DFT results

[OFR2] Sc4N2O3 (C2/m, #12): computed band gap = 2.0 eV
[vdW-DF-cx] In3Pt7 (C2/m, #12): density of states within about 0.2 eV of the Fermi level = 0.551 states/eV per atom
[r2SCAN+rVV10] Zr3Te2 (I4/mmm): mean interband ε2 from 800 to 2500 nm = 12
[r2SCAN] CHKN2 (P2_12_12_1, #19) (remark: signs depend on the cell's orientation): second-harmonic coefficient (d14) = 0.21 pm/V
[r2SCAN] SnCuAu2 (R3m, #160): elastic constant (C11) = 124 GPa, elastic constant (C12) = 93.5 GPa, elastic constant (C13) = 87.0 GPa, elastic constant (C33) = 124 GPa, elastic constant (C44) = 7.2 GPa, elastic constant (C14) = -9.0 GPa
[r2SCAN] YTiO3F (C2/m), at 600 K: lattice thermal conductivity within one 100 nm grain (a) = 1.9 W/(m K), lattice thermal conductivity within one 100 nm grain (b) = 3.0 W/(m K), lattice thermal conductivity within one 100 nm grain (c) = 1.5 W/(m K)
[r2SCAN] Ag2CsCl2I (P2_1/m, #11): mean electron mass = 0.48 m_e
[r2SCAN] VTi2C3 (Immm, #71): mean interband ε2 from 800 to 2500 nm = 14
[r2SCAN+U+rVV10] TlAgMnCl6 (P312): net moment = 0.0 μB/atom
[r2SCAN+SOC] CsK2TlCl4 (P2/m), +1.6% biaxial strain in the (001) plane: volume = 35 Å³/atom
[r2SCAN + spin-orbit coupling] CsIO3 (R3m, #160), mobile electrons: Seebeck coefficient at 600 K (doping 1e+18 per cm³) = -539 μV/K, Seebeck coefficient at 600 K (doping 1e+19 per cm³) = -342 μV/K, Seebeck coefficient at 600 K (doping 1e+20 per cm³) = -160 μV/K, Seebeck coefficient at 600 K (doping 1e+21 per cm³) = -66 μV/K
[HSE06] Zn2ScAl3O8 (R-3m): lowest optical phonon at the zone centre (negative if imaginary) = 172.1 cm⁻¹
[r2SCAN] CuMnBaAs2 (P4/nmm, #129), (2 0 3)-oriented surface: surface energy = 0.7 J/m2
[HSE06] BiSrS2F (P4/nmm, #129), sulfur-site chlorine, site 2c at 0.25 0.25 0.81 (remark: further charges may be stable; By its imaginary polar vibration the perfect crystal would distort at 0 K, and these numbers are for the undistorted form): transition level above valence band (+1/0) = 1.22 eV, transition level below conduction band (+1/0) = 0.00 eV
[r2SCAN] ZrIrGa5 (P4/mmm), +1% biaxial strain in the (001) plane (remark: doubtful): energy relative to the unstrained cell = 2.026 meV/atom
[r2SCAN+rVV10 with HSE06 band edges] LuVO4(100)/AgGaTe2(101) heterointerface: valence offset (film less substrate) = -3.77 eV, conduction offset (film less substrate) = -0.40 eV
[r2SCAN] Na3Sc2NpS6 (C2/m): electron mass (along b) = 0.71 m_e, electron mass (along a) = 0.79 m_e, electron mass (normal to the ab plane) = 1.1 m_e
[vdW-DF-cx] CH3Cl3Sn (Pnma, #62) (remark: doubtful): hole mass (harmonic mean over directions) = 1.671 m_e
[r2SCAN] NbGa2O5 (Pca2_1, #29): net moment = 0.0 μB/atom
[mTASK] ordered Ge0.75Si0.25 (C2/m, #12): computed band gap = 1.2 eV
[r2SCAN] VY2O5 (Pnma, #62): density = 4.85 g/cm³, energy above competing phases = -5 meV/atom, cohesive energy = 6.87 eV/atom
[r2SCAN+U+rVV10] CoMnO4 (Pmc21): energy above hull = 145 meV/atom, density = 4.84 g/cm³
[r2SCAN+rVV10 with HSE06 band edges] K2S(110)/Mg3BN3(10-10) heterointerface: valence offset (film less substrate) = -0.615 eV, conduction offset (film less substrate) = 0.162 eV
[r2SCAN with HSE06 band edges] film of TaNi2Ga on diamond(110) (remark: this method failed its lab check): electron barrier = 4.34 eV, hole barrier = 0.96 eV